First-principles data

1. dicalcium plumbide (space group Pnma, no. 62), temperature: 600, carriers: electrons, doping: 19: AMSET, without screening, in r2SCAN with spin-orbit coupling n-type carrier mobility at 600 K computed with AMSET 45 cm2/V·s, n-type Seebeck coefficient S (10¹⁹ cm⁻³, 600 K, AMSET) -262 μV/K
2. LaAsSe (space group Pnma, no. 62), temperature: 600, bands: hse06, carriers: electrons, doping: 19: AMSET without the carriers' screening of phonons (r2SCAN's bands fitted to HSE06's, with spin-orbit coupling) n-type carrier mobility at 600 K computed with AMSET 62 cm2/V·s, AMSET electron mobility along the second-best axis at 600 K 23 cm2/V·s, POP share of the total electron scattering rate at 600 K (pure crystal) 90 %, electron POP scattering rate at 600 K (undoped crystal) 80.7 per ps, μ_e (n = 10¹⁹ cm⁻³, 600 K, AMSET) 54 cm2/V·s, electrical conductivity at an electron concentration of 10¹⁹ cm⁻³ and 600 K (AMSET) 86 S/cm
3. CuMg2InSe4 (space group I-42m, no. 121), temperature: 600, bands: hse06, carriers: electrons, doping: 19: AMSET without the carriers' screening of phonons (r2SCAN's bands fitted to HSE06's, with spin-orbit coupling) n-type carrier mobility at 600 K computed with AMSET 125 cm2/V·s, AMSET electron mobility along the second-best axis at 600 K 129 cm2/V·s, POP share of the total electron scattering rate at 600 K (pure crystal) 96 %, electron POP scattering rate at 600 K (undoped crystal) 70.4 per ps, μ_e (n = 10¹⁹ cm⁻³, 600 K, AMSET) 90 cm2/V·s, electrical conductivity at an electron concentration of 10¹⁹ cm⁻³ and 600 K (AMSET) 144 S/cm